{"compound": "CClN3Nd2", "space_group": "Cmmm, No. 65", "method": "r2SCAN+rVV10", "maximum acousto-optical figure of merit n⁶p²/(ρv³) for longitudinal sound waves [10⁻¹⁵ s³/kg]": 6.46, "maximum Brillouin figure of merit n⁷p²/(ρv) [10⁻⁹ m² s/kg]": 525.3, "pressure coefficient of the mean refractive index [10⁻³ per GPa]": 7.54, "largest stress-optical coefficient [per TPa]": 41.9}
{"compound": "gamma-Ge3N4", "method": "r2SCAN+rVV10", "maximum acousto-optical figure of merit n⁶p²/(ρv³) for longitudinal sound waves [10⁻¹⁵ s³/kg]": 6.23, "maximum Brillouin figure of merit n⁷p²/(ρv) [10⁻⁹ m² s/kg]": 216, "pressure coefficient of the mean refractive index [10⁻³ per GPa]": -5.76, "largest stress-optical coefficient [per TPa]": 5.00}